Crystal	Space group	System	Method	Strain normal to the (110) plane [%]
MnPdLaGe2	I-4m2	under biaxial strain of -1% in the (110) plane	DFT-r2SCAN	0.931